First-principles data

r2SCAN run on NaLi₂NbO₄ (I4̄2m, #121) finished: bulk modulus = 51 GPa
r2SCAN run on LiScHfS3 (P3m1) finished: bulk modulus = 76 GPa